LaFe2Si (space group R3m) | PBEsol+DMFT | linear specific heat coefficient γ: 29.272 mJ/(mol K²)
Mn2AlB2 MAB phase (space group Cmmm), +2.4% equibiaxial strain in (001) | PBEsol+DMFT | linear specific heat coefficient γ: 20.665 mJ/(mol K²)
TaMoN (space group P4/nmm), at 3 GPa | PBEsol+DMFT | linear specific heat coefficient γ: 1.776 mJ/(mol K²)
LaRh2O6 (space group P-31m), -2.4% equibiaxial strain in (10-10) | PBEsol+DMFT | linear specific heat coefficient γ: 48.735 mJ/(mol K²)